First-principles data

We ran r2SCAN meta-GGA on Sr$_{2}$CrPt$_{4}$Ga$_{3}$ (space group P$\bar{4}$m2, tetragonal) and found that its magnetization M is 0.0 μ_B/atom. When BaMgZnS3 (space group Cmcm) (at 300 K) is calculated with r2SCAN meta-GGA, the lattice thermal conductivity is 1.9 W/(m K), the k$_{L}$ (no isotope scattering) is 1.9 W/(m K), the lattice thermal conductivity at a grain size of 100 nm is 1.5 W/(m K), the thermal diffusivity α (lattice only) is 1.1 mm²/s, the isochoric heat capacity Cv is 1.72 MJ/(m³ K) and the mode-heat-capacity-weighted average anharmonic linewidth as a percentage of frequency is 3.8. We ran r2SCAN meta-GGA on In6IrO12 (space group R-3) (at 600 K) and found that its lattice thermal conductivity is 2.1 W/(m K), its k$_{L}$ (no isotope scattering) is 2.1 W/(m K), its lattice thermal conductivity at a grain size of 100 nm is 1.8 W/(m K), its thermal diffusivity α (lattice only) is 0.67 mm²/s, its isochoric heat capacity Cv is 3.16 MJ/(m³ K) and its mode-heat-capacity-weighted average anharmonic linewidth as a percentage of frequency is 7.1. We ran r2SCAN+rVV10 with HSE06 band edges on interstitial hydrogen in AuAlTe$_{2}$ (space group Ibam, orthorhombic) (at the chemical potential limit most favorable to the defect) and found that its formation energy (E$_{F}$ = E$_{g}$/2) is 1.29 eV. When YCoPdSi2 (space group I-4m2) is calculated with r2SCAN meta-GGA, the Y 4d PDOS at E$_{F}$ (states/eV/Y atom) is 0.56, the Co 3d PDOS at E$_{F}$ (states/eV/Co atom) is 0.65, the Pd 4d PDOS at E$_{F}$ (states/eV/Pd atom) is 0.18 and the Si 3p PDOS at E$_{F}$ (states/eV/Si atom) is 0.24. We ran r2SCAN+rVV10 on PdS$_{2}$(001) (Pbca) grown on As$_{2}$Te$_{3}$(001) (C2/m) and found that its work of separation is 0.351 J/m², its minimum interfacial distance is 3.04 Å and its interface dipole Δ is 0.0700 eV. We ran r2SCAN meta-GGA on MgHgPtO$_{4}$ (space group Imma, orthorhombic) and found that its c-axis hole mass m$_{h}$,c is 1.9 m0, its effective mass of holes in the a direction is 2.6 m0 and its m$_{h}$* along b is 2.8 m0. We ran r2SCAN meta-GGA on Ca$_{4}$Ni$_{3}$C$_{5}$ (100) (space group C2/m, monoclinic) (outermost layer Ca, subsurface C) and found that its vacuum work function is 2.6 eV. We ran PBEsol+DMFT on MnPtNi$_{4}$ (space group Cmmm, orthorhombic) (uniaxial strain ∥ [100]: +0.75%) and found that its largest paramagnetic-state d-shell local moment at long times is 3.698 Bohr magnetons and its maximum instantaneous local moment of a d shell is 3.836 Bohr magnetons. We ran r2SCAN+rVV10 on amorphous tin gallium germanium oxide (Ga/(Sn+Ga+Ge) = 0.23, Ge/(Sn+Ga+Ge) = 0.2) (remark: a learned potential made the glass; this method failed its lab check; its conductivities tend to be low) and found that its thermal conductivity at 100 K from Allen-Feldman theory is 0.412 W/(m K), its thermal conductivity at 150 K from Allen-Feldman theory is 0.552 W/(m K), its thermal conductivity at 200 K from Allen-Feldman theory is 0.648 W/(m K), its thermal conductivity at 250 K from Allen-Feldman theory is 0.716 W/(m K), its thermal conductivity at 400 K from Allen-Feldman theory is 0.825 W/(m K) and its thermal conductivity at 500 K from Allen-Feldman theory is 0.859 W/(m K). When La$_{3}$Ni$_{2}$PdSn$_{3}$ (space group P$\bar{6}$2m, hexagonal) is calculated with r2SCAN meta-GGA, the electric field gradient (EFG) V$_{zz}$ at tin nuclei is 10.7 ×10²¹ V/m² and the asymmetry parameter of the electric field gradient at Sn is 0.06. We ran HSE06 with spin–orbit coupling on mobile holes (h⁺) in AgZrF$_{5}$ (space group Immm, orthorhombic) and found that its thermoelectric power (TEP) at 300 K with doping of 1e+18 per cubic centimetre is 749 uV/K, its thermoelectric power (TEP) at 300 K with doping of 1e+19 per cubic centimetre is 550 uV/K, its thermoelectric power (TEP) at 300 K with doping of 1e+20 per cubic centimetre is 353 uV/K and its thermoelectric power (TEP) at 300 K with doping of 1e+21 per cubic centimetre is 164 uV/K. We ran r2SCAN+rVV10 on C$_{8}$H$_{6}$BCl$_{2}$N (space group P$\bar{1}$, triclinic) and found that its C 2p orbital occupancy per atom is 2.8, its centroid of the occupied C 2p PDOS (E$_{VBM}$ = 0) is -4.79 eV, its H 1s orbital occupancy per atom is 0.7, its centroid of the occupied H 1s PDOS (E$_{VBM}$ = 0) is -6.01 eV, its B 2p orbital occupancy per atom is 1.8 and its centroid of the occupied B 2p PDOS (E$_{VBM}$ = 0) is -4.20 eV. When LaAcIn2Se4 (space group P2/m) is calculated with r2SCAN+rVV10, the nearest-neighbour bond length d(La–Se) is 3.02 Å, the nearest-neighbour bond length d(Ac–Se) is 3.10 Å and the nearest-neighbour bond length d(In–Se) is 3.29 Å. When CsVF$_{5}$ (space group C2/c, monoclinic) is calculated with HSE06 hybrid DFT, the maximum magnitude of the atomic-sphere moment μ(V) is 0.77 Bohr magnetons. We ran PBEsol with spin–orbit coupling on Ta$_{5}$Mo$_{4}$Mn (space group P4/mmm, tetragonal) and found that its Tc with μ* = 0.10 is 0.00 K and its Tc with μ* = 0.16 is 0.00 K. When LaScO$_{3}$(100) (Pnma) grown on W(110) (Im$\bar{3}$m) is calculated with r2SCAN+rVV10 (remark: this method missed its lab check), the cross-plane DC dielectric constant of the film is 28.0. When the (100) surface of Sr2GeN2 (space group P42/mbc) (ending in Ge over N) is calculated with r2SCAN meta-GGA, the out-of-plane displacement of outer germanium atoms (positive away from the slab centre) is -0.20 Å. We ran HSE06 with spin–orbit coupling on mobile holes (h⁺) in Ca$_{3}$(AsO$_{4}$)$_{2}$ (space group R$\bar{3}$m, rhombohedral) and found that its thermoelectric power (TEP) at 600 K with doping of 1e+18 per cubic centimetre is 813 uV/K, its thermoelectric power (TEP) at 600 K with doping of 1e+19 per cubic centimetre is 615 uV/K, its thermoelectric power (TEP) at 600 K with doping of 1e+20 per cubic centimetre is 417 uV/K and its thermoelectric power (TEP) at 600 K with doping of 1e+21 per cubic centimetre is 225 uV/K. We ran r2SCAN meta-GGA on BeHg3STe3 (space group Amm2) and found that its enthalpy of formation is -0.2 eV atom⁻¹. We ran r2SCAN with HSE06 band edges on interstitial O in Ba2Mg(BO3)2 (space group R-3m) (remark: further charges may be stable) and found that its 300 K emission peak width (FWHM) for capture of a CBM electron by the -1 charge state is 0.85 eV. We ran r2SCAN meta-GGA on Sc$_{2}$FeRhGa$_{4}$ (space group Amm2, orthorhombic) and found that its Fermi-level density of states is 0.40 per eV per atom. When Fe$_{4}$Pt (101) (space group I4/mmm, tetragonal) is calculated with r2SCAN meta-GGA, the vacuum work function is 4.0 eV. When Ba$_{6}$As$_{2}$PS (space group P2$_{1}$/c, monoclinic) is calculated with r2SCAN+rVV10, the enthalpy of formation is -1.4 eV atom⁻¹.